Calculated properties

In experiments on Y4Si2O7S3 (I41/amd), the band gap is 3.6 eV (approximate). We ran r²SCAN on Y4Si2O7S3 (I41/amd) and found that its calculated smallest direct gap is 2.97 eV.
When LiLaSbH (P4/nmm) is calculated with r2SCAN shifted to the HSE06 gap, the calculated excess of the optical onset over the energy gap is 0.73 eV, the threshold energy for direct absorption of 10 per micrometer is 1.42 eV, the direct contribution to the absorption coefficient at 589 nm is 40 per μm and the ideal solar cell efficiency η (thickness L = 0.5 μm, direct absorption) is 5.9 %.
We ran r²SCAN on La3Ag2In4 (C2/m) and found that its volume magnetization μ_0M is 0.038 T and its spin polarization at the Fermi level is 49 %.
When Fe3Ni2(015) surface (#71) (outermost layer Fe3Ni2, subsurface Fe3Ni2) is calculated with r²SCAN, the E_vac − E_F is 4.79 eV.
When ZnSc2O (#160) is calculated with HSE06, the lowest zone-centre optic mode frequency (negative when imaginary) is 112.8 1/cm.
When YPt7Ge2 (#139) is calculated with r²SCAN, the DOS(E_F) is 0.28 per eV per atom.
We ran r2SCAN with HSE06 band edges on C on O's site in alpha-Al2O3 (R-3c) (in the growth that favours it most) (remark: further charges may be stable) and found that its E_form (E_F at midgap) is 4.52 eV.
We ran r2SCAN+U on MgMnO3 (R-3) and found that its magnetization M is 0.60 μB/atom.
We ran r²SCAN on MgAgAuAl (#216) and found that its 4d orbital population per Ag atom (occupied states) is 9.8, its occupied Ag 4d band center relative to the Fermi level is -5.91 eV, its 5d orbital population per Au atom (occupied states) is 9.7, its occupied Au 5d band center relative to the Fermi level is -5.64 eV, its 3p orbital population per Al atom (occupied states) is 3.0 and its occupied Al 3p band center relative to the Fermi level is -3.72 eV.
We ran r²SCAN on SrMg3(CO3)4 (R32) and found that its √⟨u_c²⟩ of Sr at 298 K is 0.096 angstrom, its √⟨u_⊥c²⟩ of Sr at 298 K is 0.095 angstrom, its √⟨u_c²⟩ of Mg at 298 K is 0.086 angstrom, its √⟨u_⊥c²⟩ of Mg at 298 K is 0.078 angstrom, its √⟨u_c²⟩ of C at 298 K is 0.085 angstrom and its √⟨u_⊥c²⟩ of C at 298 K is 0.075 angstrom.
When the 119Sn Mössbauer spectrum of LaAgSn (P63mc) is calculated with r²SCAN, the isomer shift at Sn nuclei (CaSnO3 or SnO2 standard) is 1.82 mm/s, the nuclear quadrupole splitting of Sn is -0.26 mm/s, the principal EFG component V_zz at the Sn site is 3.09 ×10²¹ V/m² and the Sn quadrupolar asymmetry parameter η_Q is 0.00.
When ScMo2O6 (#136) is calculated with r²SCAN, the crystal density is 5.34 g/cm3, the formation energy with respect to competing phases is 60 meV/atom, the atomisation energy per atom is 6.14 eV per atom and the density of states at the Fermi level is 0.16 per eV per atom.